compound  space group  functional  calculated density [g cm⁻³]  decomposition energy ΔE_d (compound minus competing phases) [meV/atom]  atomisation energy per atom [eV per atom]  electronic density of states at the Fermi level N(E_F) [per eV per atom]
Ta₄W₃Ru  Im3̄m  r2SCAN meta-GGA  17.32  -1  7.96  0.31